Task: estimate the r2SCAN result for SiO$_{2}$ layer on 4H-SiC(0001) with Si replaced by Al at the interface (1.74×10¹⁴ per cm²) (remark: includes band bending; an idealized interface; this method failed its lab check).
Answer: ΔV$_{dopant}$ (electron energy, SiO$_{2}$ − SiC) 0.33 eV